We ran PBEsol, Reuss's bound at 300 K on orthorhombic Hf2Si5Zr3 (Cmcm, orthorhombic) and found that its PBEsol Reuss bulk modulus K_R at 300 K is 150.6 GPa.